Calculated properties

Task: estimate the r²SCAN+rVV10 result for 3R-Nb<sub>2</sub>CS<sub>2</sub>.
Answer: vibrational free energy (50 K) 56 meV/atom, vibrational free energy (100 K) 55 meV/atom, vibrational free energy (200 K) 45 meV/atom, vibrational free energy (298 K) 27 meV/atom, vibrational free energy (600 K) -67 meV/atom and vibrational free energy (1000 K) -248 meV/atom

Q: What does r2SCAN give for NbGd<sub>3</sub>O<sub>7</sub> (space group C222<sub>1</sub>, no. 20)?
A: The vibrational free energy (50 K) is 58 meV/atom, the vibrational free energy (100 K) is 56 meV/atom, the vibrational free energy (200 K) is 45 meV/atom, the vibrational free energy (298 K) is 25 meV/atom, the vibrational free energy (600 K) is -72 meV/atom and the vibrational free energy (1000 K) is -257 meV/atom.

Task: estimate the r²SCAN+rVV10 result for Ga<sub>2</sub>SiTe (space group I-42d, no. 122).
Answer: vibrational free energy (50 K) 34 meV/atom, vibrational free energy (100 K) 30 meV/atom, vibrational free energy (200 K) 10 meV/atom, vibrational free energy (298 K) -20 meV/atom, vibrational free energy (600 K) -155 meV/atom and vibrational free energy (1000 K) -392 meV/atom

Q: What does r2SCAN give for TbCuSO<sub>7</sub>H<sub>3</sub> (space group Pnma, no. 62)?
A: The vibrational free energy (50 K) is 134 meV/atom, the vibrational free energy (100 K) is 133 meV/atom, the vibrational free energy (200 K) is 125 meV/atom, the vibrational free energy (298 K) is 111 meV/atom, the vibrational free energy (600 K) is 39 meV/atom and the vibrational free energy (1000 K) is -103 meV/atom.

Q: What does r2SCAN give for terlinguaite (Hg<sub>2</sub>OCl)?
A: The vibrational free energy (50 K) is 31 meV/atom, the vibrational free energy (100 K) is 24 meV/atom, the vibrational free energy (200 K) is -1 meV/atom, the vibrational free energy (298 K) is -37 meV/atom, the vibrational free energy (600 K) is -189 meV/atom and the vibrational free energy (1000 K) is -450 meV/atom.

Task: estimate the r2SCAN result for Ag2NdGe2 (space group I4/mmm).
Answer: vibrational free energy (50 K) 22 meV/atom, vibrational free energy (100 K) 16 meV/atom, vibrational free energy (200 K) -10 meV/atom, vibrational free energy (298 K) -47 meV/atom, vibrational free energy (600 K) -205 meV/atom and vibrational free energy (1000 K) -475 meV/atom

Task: estimate the r2SCAN result for filled skutterudite Os<sub>4</sub>ThAs<sub>12</sub>.
Answer: vibrational free energy (50 K) 34 meV/atom, vibrational free energy (100 K) 31 meV/atom, vibrational free energy (200 K) 15 meV/atom, vibrational free energy (298 K) -12 meV/atom, vibrational free energy (600 K) -138 meV/atom and vibrational free energy (1000 K) -363 meV/atom

Task: estimate the r²SCAN+U result for MoNdBa<sub>2</sub>O<sub>6</sub> (space group P-1, no. 2).
Answer: vibrational free energy (50 K) 49 meV/atom, vibrational free energy (100 K) 46 meV/atom, vibrational free energy (200 K) 31 meV/atom, vibrational free energy (298 K) 7 meV/atom, vibrational free energy (600 K) -105 meV/atom and vibrational free energy (1000 K) -311 meV/atom

Task: estimate the r²SCAN+U result for CaVC<sub>2</sub>O<sub>6</sub> (space group R-3, no. 148).
Answer: vibrational free energy (50 K) 104 meV/atom, vibrational free energy (100 K) 103 meV/atom, vibrational free energy (200 K) 96 meV/atom, vibrational free energy (298 K) 83 meV/atom, vibrational free energy (600 K) 11 meV/atom and vibrational free energy (1000 K) -132 meV/atom

Q: What does r2SCAN give for La2Zr2O7 (space group Fd-3m)?
A: The vibrational free energy (50 K) is 57 meV/atom, the vibrational free energy (100 K) is 55 meV/atom, the vibrational free energy (200 K) is 45 meV/atom, the vibrational free energy (298 K) is 25 meV/atom, the vibrational free energy (600 K) is -71 meV/atom and the vibrational free energy (1000 K) is -255 meV/atom.

Task: estimate the r2SCAN result for KLaTiO4 (space group P4/nmm).
Answer: vibrational free energy (50 K) 57 meV/atom, vibrational free energy (100 K) 55 meV/atom, vibrational free energy (200 K) 44 meV/atom, vibrational free energy (298 K) 24 meV/atom, vibrational free energy (600 K) -74 meV/atom and vibrational free energy (1000 K) -261 meV/atom

Q: What does r²SCAN+rVV10 give for AlPS4 (space group I222)?
A: The vibrational free energy (50 K) is 53 meV/atom, the vibrational free energy (100 K) is 50 meV/atom, the vibrational free energy (200 K) is 35 meV/atom, the vibrational free energy (298 K) is 12 meV/atom, the vibrational free energy (600 K) is -97 meV/atom and the vibrational free energy (1000 K) is -299 meV/atom.

Q: What does r2SCAN give for ZrScCuS<sub>4</sub> (space group Imma, no. 74)?
A: The vibrational free energy (50 K) is 39 meV/atom, the vibrational free energy (100 K) is 37 meV/atom, the vibrational free energy (200 K) is 22 meV/atom, the vibrational free energy (600 K) is -120 meV/atom and the vibrational free energy (1000 K) is -333 meV/atom.

Task: estimate the r²SCAN+U result for Ce<sub>3</sub>B<sub>2</sub>O<sub>6</sub>Cl<sub>3</sub> (space group P6<sub>3</sub>/m, no. 176).
Answer: vibrational free energy (50 K) 72 meV/atom, vibrational free energy (100 K) 69 meV/atom, vibrational free energy (200 K) 56 meV/atom, vibrational free energy (298 K) 35 meV/atom, vibrational free energy (600 K) -64 meV/atom and vibrational free energy (1000 K) -250 meV/atom

Q: What does r²SCAN+rVV10 give for AlIn<sub>2</sub>YS<sub>6</sub> (space group C2/c, no. 15)?
A: The vibrational free energy (50 K) is 39 meV/atom, the vibrational free energy (100 K) is 35 meV/atom, the vibrational free energy (200 K) is 19 meV/atom, the vibrational free energy (298 K) is -8 meV/atom, the vibrational free energy (600 K) is -132 meV/atom and the vibrational free energy (1000 K) is -354 meV/atom.

Task: estimate the r²SCAN+U result for FeZnAgF6 (space group P-31c).
Answer: vibrational free energy (50 K) 46 meV/atom, vibrational free energy (100 K) 42 meV/atom, vibrational free energy (200 K) 27 meV/atom, vibrational free energy (298 K) 2 meV/atom, vibrational free energy (600 K) -113 meV/atom and vibrational free energy (1000 K) -323 meV/atom

Q: What does r2SCAN give for D022 Al<sub>3</sub>Ta?
A: The vibrational free energy (50 K) is 47 meV/atom, the vibrational free energy (100 K) is 46 meV/atom, the vibrational free energy (200 K) is 35 meV/atom, the vibrational free energy (298 K) is 15 meV/atom, the vibrational free energy (600 K) is -86 meV/atom and the vibrational free energy (1000 K) is -278 meV/atom.

Q: What does r2SCAN give for VSrKO<sub>4</sub> (space group P2<sub>1</sub>2<sub>1</sub>2<sub>1</sub>, no. 19)?
A: The vibrational free energy (50 K) is 61 meV/atom, the vibrational free energy (100 K) is 59 meV/atom, the vibrational free energy (200 K) is 46 meV/atom, the vibrational free energy (298 K) is 25 meV/atom, the vibrational free energy (600 K) is -78 meV/atom and the vibrational free energy (1000 K) is -268 meV/atom.

Q: What does r²SCAN+U give for TiFe<sub>3</sub>O<sub>6</sub> (space group P1, no. 1)?
A: The vibrational free energy (50 K) is 66 meV/atom, the vibrational free energy (100 K) is 65 meV/atom, the vibrational free energy (200 K) is 58 meV/atom, the vibrational free energy (298 K) is 44 meV/atom, the vibrational free energy (600 K) is -37 meV/atom and the vibrational free energy (1000 K) is -200 meV/atom.

Q: What does r2SCAN give for WHfSrO<sub>6</sub> (space group P-31c, no. 163)?
A: The vibrational free energy (50 K) is 65 meV/atom, the vibrational free energy (100 K) is 63 meV/atom, the vibrational free energy (200 K) is 51 meV/atom, the vibrational free energy (298 K) is 32 meV/atom, the vibrational free energy (600 K) is -62 meV/atom and the vibrational free energy (1000 K) is -242 meV/atom.

Q: What does r2SCAN give for MgAlBO4 (space group Pnma)?
A: The vibrational free energy (50 K) is 101 meV/atom, the vibrational free energy (100 K) is 101 meV/atom, the vibrational free energy (200 K) is 98 meV/atom, the vibrational free energy (298 K) is 90 meV/atom, the vibrational free energy (600 K) is 37 meV/atom and the vibrational free energy (1000 K) is -84 meV/atom.

Task: estimate the r2SCAN result for potassium lutetium double phosphate (space group P21/m).
Answer: vibrational free energy (50 K) 75 meV/atom, vibrational free energy (100 K) 73 meV/atom, vibrational free energy (200 K) 61 meV/atom, vibrational free energy (298 K) 41 meV/atom, vibrational free energy (600 K) -52 meV/atom and vibrational free energy (1000 K) -229 meV/atom

Q: What does r2SCAN give for AlBa<sub>2</sub>H<sub>7</sub> (space group C2/c, no. 15)?
A: The vibrational free energy (50 K) is 131 meV/atom, the vibrational free energy (100 K) is 129 meV/atom, the vibrational free energy (200 K) is 121 meV/atom, the vibrational free energy (298 K) is 109 meV/atom, the vibrational free energy (600 K) is 47 meV/atom and the vibrational free energy (1000 K) is -80 meV/atom.

Q: What does r2SCAN give for NiY<sub>6</sub>Si<sub>2</sub>S<sub>14</sub> (space group P3, no. 143)?
A: The vibrational free energy (50 K) is 42 meV/atom, the vibrational free energy (100 K) is 40 meV/atom, the vibrational free energy (200 K) is 25 meV/atom, the vibrational free energy (298 K) is 1 meV/atom, the vibrational free energy (600 K) is -113 meV/atom and the vibrational free energy (1000 K) is -323 meV/atom.

Q: What does r2SCAN give for ScInIrO6 (space group P-31c)?
A: The vibrational free energy (50 K) is 68 meV/atom, the vibrational free energy (100 K) is 67 meV/atom, the vibrational free energy (200 K) is 59 meV/atom, the vibrational free energy (298 K) is 43 meV/atom, the vibrational free energy (600 K) is -40 meV/atom and the vibrational free energy (1000 K) is -205 meV/atom.

Task: estimate the r2SCAN result for MgS<sub>2</sub>O<sub>7</sub> (space group P-1, no. 2).
Answer: vibrational free energy (50 K) 100 meV/atom, vibrational free energy (100 K) 99 meV/atom, vibrational free energy (200 K) 91 meV/atom, vibrational free energy (298 K) 77 meV/atom, vibrational free energy (600 K) 5 meV/atom and vibrational free energy (1000 K) -140 meV/atom

Task: estimate the r2SCAN result for Y<sub>5</sub>Si<sub>4</sub> (space group P2<sub>1</sub>/c, no. 14).
Answer: vibrational free energy (50 K) 33 meV/atom, vibrational free energy (100 K) 30 meV/atom, vibrational free energy (200 K) 13 meV/atom, vibrational free energy (298 K) -15 meV/atom, vibrational free energy (600 K) -142 meV/atom and vibrational free energy (1000 K) -371 meV/atom

Task: estimate the r2SCAN result for TiRhAs (space group Pnma).
Answer: vibrational free energy (50 K) 35 meV/atom, vibrational free energy (100 K) 33 meV/atom, vibrational free energy (200 K) 17 meV/atom, vibrational free energy (298 K) -9 meV/atom, vibrational free energy (600 K) -131 meV/atom and vibrational free energy (1000 K) -351 meV/atom

Q: What does r²SCAN+U give for CaFeTi(PO4)3 (space group R3c)?
A: The vibrational free energy (50 K) is 90 meV/atom, the vibrational free energy (100 K) is 89 meV/atom, the vibrational free energy (200 K) is 81 meV/atom, the vibrational free energy (298 K) is 67 meV/atom, the vibrational free energy (600 K) is -7 meV/atom and the vibrational free energy (1000 K) is -156 meV/atom.

Q: What does r2SCAN give for pyrite-type MgF<sub>2</sub>?
A: The vibrational free energy (50 K) is 60 meV/atom, the vibrational free energy (100 K) is 59 meV/atom, the vibrational free energy (200 K) is 51 meV/atom, the vibrational free energy (298 K) is 36 meV/atom, the vibrational free energy (600 K) is -49 meV/atom and the vibrational free energy (1000 K) is -218 meV/atom.

Task: estimate the r²SCAN+rVV10 result for ThSrP<sub>2</sub>S<sub>8</sub> (space group P4<sub>2</sub>/mbc, no. 135).
Answer: vibrational free energy (50 K) 46 meV/atom, vibrational free energy (100 K) 42 meV/atom, vibrational free energy (200 K) 26 meV/atom, vibrational free energy (298 K) 1 meV/atom, vibrational free energy (600 K) -117 meV/atom and vibrational free energy (1000 K) -330 meV/atom

Task: estimate the r2SCAN result for Ca3YAs3 (space group P213).
Answer: vibrational free energy (50 K) 28 meV/atom, vibrational free energy (100 K) 24 meV/atom, vibrational free energy (200 K) 4 meV/atom, vibrational free energy (298 K) -27 meV/atom, vibrational free energy (600 K) -165 meV/atom and vibrational free energy (1000 K) -408 meV/atom